Bi(01-15) with a NdSb(100) overlayer | r2SCAN+rVV10 | separation work 0.51 J/m² | minimum distance across the interface d_min 3.21 angstrom | contact potential difference Φ(NdSb) − Φ(Bi) 0.02 eV
I4/mmm Pt2Si(112) on R3m MoS2(0001) | r2SCAN+rVV10 (remark: this method failed a lab check: work of separation) | separation work 0.65 J/m²
CaMg2As2(0001) with a CeO2(111) overlayer | r2SCAN+rVV10 | separation work 0.86 J/m² | minimum distance across the interface d_min 2.03 angstrom | interface dipole potential step ΔV 0.61 eV
P42/mnm GeO2(100) on Ama2 Sr2GeSe4(010) | r2SCAN+rVV10 | separation work 0.58 J/m² | minimum distance across the interface d_min 2.37 angstrom | interface dipole potential step ΔV 1.92 eV
CsS(101) with a K2S(110) overlayer, fit 2 | r2SCAN+rVV10 | separation work 0.379 J/m² | minimum distance across the interface d_min 3.18 angstrom | interface dipole potential step ΔV 1.02 eV
AgAlSe2(101) with a Gd3Ga5O12(110) overlayer | r2SCAN+rVV10 | separation work 1.56 J/m² | minimum distance across the interface d_min 1.75 angstrom | interface dipole potential step ΔV -2.20 eV
YSb(100) with a Mo2N(001) overlayer | r2SCAN+rVV10 | separation work 2.77 J/m² | minimum distance across the interface d_min 2.32 angstrom | contact potential difference Φ(Mo2N) − Φ(YSb) -0.406 eV
TiN(001) coating on Si-terminated RuSi(111) | r2SCAN+rVV10 | ideal work of separation (W_sep) 1.69 J/m² | work of adhesion Wad (at most 2γ_metal) 1.69 J/m² | contact angle θ 93 deg | separation between the metal and substrate slabs 1.77 angstrom
ThO2(110) with an AlInP2(100) [zincblende (110)] overlayer | r2SCAN+rVV10 | separation work 1.88 J/m² | minimum distance across the interface d_min 1.80 angstrom | interface dipole potential step ΔV 3.33 eV
Bi2S3(100) with a SrZnF4(001) overlayer | r2SCAN+rVV10 | separation work 0.363 J/m² | minimum distance across the interface d_min 2.57 angstrom | interface dipole potential step ΔV 0.284 eV
Pnma ThSe2(001) on I4/mcm KInTe2(100) | r2SCAN+rVV10 | separation work 0.54 J/m² | minimum distance across the interface d_min 3.15 angstrom | interface dipole potential step ΔV 0.81 eV
rhombohedral Al2O3(0001) with a BaGeF6(11-20) overlayer | r2SCAN+rVV10 | separation work 0.869 J/m² | minimum distance across the interface d_min 1.79 angstrom | interface dipole potential step ΔV 1.26 eV